First-principles data

Task: estimate the r2SCAN+rVV10 with HSE06 band edges result for the point defect N<sub>S</sub> in ordered Cd<sub>0.2</sub>Zn<sub>0.8</sub>Te<sub>0.8</sub>S<sub>0.2</sub> in #44 (at the chemical potential limit most favorable to the defect).
Answer: formation energy with Fermi level in mid gap 1.38 eV

Task: estimate the r2SCAN+rVV10 with HSE06 band edges result for the point defect H<sub>i</sub> in Bi<sub>3</sub>InSn<sub>2</sub>Se<sub>8</sub> in #12 (at the chemical potential limit most favorable to the defect).
Answer: formation energy with Fermi level in mid gap 1.08 eV

Task: estimate the r2SCAN with HSE06 band edges result for interstitial Li in hexagonal Li3P in P63/mmc (in the growth that favours it most).
Answer: formation energy with Fermi level in mid gap -0.22 eV

Task: estimate the r2SCAN+rVV10 with HSE06 band edges result for the point defect Ti<sub>Ge</sub> in ordered GeSe<sub>0.75</sub>S<sub>0.25</sub> in #2 (2i site, fractional coordinates 0.24, 0.62, 0.62, growth regime where this defect forms most readily).
Answer: formation energy with Fermi level in mid gap 2.12 eV

Q: What does r2SCAN+rVV10 with HSE06 band edges give for the point defect F<sub>Te</sub> in ordered CdTe<sub>0.75</sub>S<sub>0.25</sub> in #25 (1c site (0.5, 0, 0.27), most favorable growth conditions for this defect)?
A: The formation energy with Fermi level in mid gap is 1.15 eV.

Q: What does r2SCAN+rVV10 with HSE06 band edges give for the point defect Bi<sub>i</sub> in Ca<sub>5</sub>Bi<sub>3</sub>F in #140 (at the chemical potential limit most favorable to the defect) (remark: further charges may be stable)?
A: The formation energy with Fermi level in mid gap is 1.74 eV.

Q: What does r2SCAN+rVV10 with HSE06 band edges give for K on Ba's site in BaThBr6 in Pmma (in the growth that favours it most) (remark: further charges may be stable)?
A: The formation energy with Fermi level in mid gap is 0.13 eV.

Task: estimate the r2SCAN+rVV10 with HSE06 band edges result for the point defect Fe<sub>Zn</sub> in ordered Cd<sub>0.8</sub>Zn<sub>0.2</sub>Se in #160 (at the chemical potential limit most favorable to the defect).
Answer: formation energy with Fermi level in mid gap 0.28 eV